DFT results

When Rb4HgP2S8 [P-1, #2] is calculated with r²SCAN+rVV10, the energy above the ground-state hull is 0.0 meV atom⁻¹, the atomisation energy per atom is 3.34 eV/atom, the density is 3.43 g cm⁻³ and the ΔH_f (incl. SOC) is -0.959 eV/atom. When CsLiMgS2 (cesium lithium magnesium sulfide) [C2/m, #12] is calculated with r²SCAN+rVV10, the energy above the ground-state hull is 21 meV atom⁻¹, the atomisation energy per atom is 3.67 eV/atom and the density is 3.07 g cm⁻³. We ran r²SCAN+rVV10 on TlTaOI4 [C2, #5] and found that its energy above the ground-state hull is 0.0 meV atom⁻¹, its atomisation energy per atom is 3.88 eV/atom, its density is 6.75 g cm⁻³ and its ΔH_f (incl. SOC) is -1.080 eV/atom. We ran r2SCAN on GdInTeO6 [P312] and found that its energy above the ground-state hull is 37 meV atom⁻¹, its atomisation energy per atom is 4.97 eV/atom, its density is 6.77 g cm⁻³ and its ΔH_f (incl. SOC) is -2.104 eV/atom. When Sb3AsSe6 [P21/m, #11] is calculated with r²SCAN+rVV10, the energy above the ground-state hull is 44 meV atom⁻¹, the atomisation energy per atom is 2.97 eV/atom, the density is 5.44 g cm⁻³ and the ΔH_f (incl. SOC) is -0.200 eV/atom. We ran r2SCAN on KNaSO4 [P-3m1, #164] and found that its energy above the ground-state hull is 34 meV atom⁻¹, its atomisation energy per atom is 4.30 eV/atom and its density is 2.72 g cm⁻³. When Na2PuO4 (sodium plutonium oxide) [Pbam, #55] is calculated with r2SCAN, the energy above the ground-state hull is 0.0 meV atom⁻¹, the atomisation energy per atom is 4.86 eV/atom, the density is 6.24 g cm⁻³ and the ΔH_f (incl. SOC) is -2.531 eV/atom. When CaMo(PO4)2 [C2/m, #12] is calculated with r²SCAN+U, the energy above the ground-state hull is 5 meV atom⁻¹ and the density is 3.59 g cm⁻³. We ran r2SCAN on Cs2NaBrF6 [I4/mmm, #139] and found that its energy above the ground-state hull is 33 meV atom⁻¹, its atomisation energy per atom is 3.08 eV/atom and its density is 4.16 g cm⁻³. When Ra2YO3Cl [P4/nmm, #129] is calculated with r2SCAN, the energy above the ground-state hull is 0.0 meV atom⁻¹, the atomisation energy per atom is 5.58 eV/atom, the density is 6.85 g cm⁻³ and the ΔH_f (incl. SOC) is -3.165 eV/atom. We ran r²SCAN+U+rVV10 on Cs2CaVCl6 (cesium calcium vanadium chloride) [Fm-3m, #225] and found that its energy above the ground-state hull is 14 meV atom⁻¹ and its density is 3.39 g cm⁻³. When Li2CoRh2O6 (lithium cobalt rhodium oxide) [C2/m, #12] is calculated with r²SCAN+U, the energy above the ground-state hull is 49 meV atom⁻¹ and the density is 5.80 g cm⁻³. When C14H32N6 [P-1, #2] is calculated with r²SCAN+rVV10, the energy above the ground-state hull is 149 meV atom⁻¹, the atomisation energy per atom is 4.17 eV/atom and the density is 1.25 g cm⁻³. We ran r²SCAN+rVV10 on C32H26CoF6N2O6 [P-1, #2] and found that its energy above the ground-state hull is 281 meV atom⁻¹, its atomisation energy per atom is 5.07 eV/atom and its density is 1.65 g cm⁻³. We ran r2SCAN on BaAgB3S6 [Cc, #9] and found that its energy above the ground-state hull is 0.0 meV atom⁻¹, its atomisation energy per atom is 4.62 eV/atom and its density is 3.11 g cm⁻³. When LiCuGeS3 [P21/m, #11] is calculated with r²SCAN+rVV10, the energy above the ground-state hull is 89 meV atom⁻¹, the atomisation energy per atom is 3.81 eV/atom and the density is 3.39 g cm⁻³.